Computed values

AgAl₄Ni₃ (P4/mmm) | r2SCAN meta-GGA | formation energy -0.48 eV per atom